Calculated properties

We ran optB86b-vdW on Pb₂F₂ClBr [P4mm, tetragonal] (uniaxial strain ε = -1.5% along [100]) and found that its calculated band gap is 3.0 eV.
We ran r2SCAN+rVV10 on Y2SbO2 [P-3m1] and found that its width of the clear window above the lowest plasmon is 0.00 eV, its width of the hyperbolic range of photon energy is 0.71 eV, its chroma C* is 37, its lightness L* is 71, its redness a* is -1 and its yellowness b* is 37.
We ran r2SCAN on VScSi [P4/nmm, tetragonal] (remark: the magnetic order is undecided) and found that its largest atomic moment is 0.22 μB, its magnetisation is 0.14 T, its size of the spin polarisation at Fermi level is 27 % and its lead of parallel spins over the best other order is 2.8 meV per magnetic atom.
We ran r2SCAN on Ti₂NaO₂ [R-3m, rhombohedral] and found that its bulk modulus is 138 GPa.